At the DFT-r2SCAN level, rhombohedral CsIn(CO3)2 (#167) shows a total spin moment of 0.00 μB/formula unit.

According to DFT-r2SCAN, La9YIn2 (P4/mmm) has a total magnetic moment of 0.00 μB/formula unit.

At the DFT-r2SCAN level, monoclinic CsMo2Cl7 (#11) shows a magnetic moment per formula unit of 0.00 μB.

According to DFT-r2SCAN, cubic Cs2Mg2W3O12 (#198) has a total spin moment of 0.00 μB per formula unit.

At the PBE+U level, SrMn2O4 (Pnma) (remark: another spin order may be lower) shows a total spin moment of 8.00 μB per formula unit.

At the DFT-PBE level, tetragonal Lu2Y2ON3 (#123) shows a total spin moment of 0.00 μB/formula unit.

At the DFT-r2SCAN level, monoclinic Co2CuGe3 (#14) shows a total spin moment per formula unit of 0.00 μB.

According to DFT-r2SCAN, tetragonal Ho2AlGe2 (#127) (remark: 4f moments left out) has a net magnetic moment of 0.00 μB per formula unit.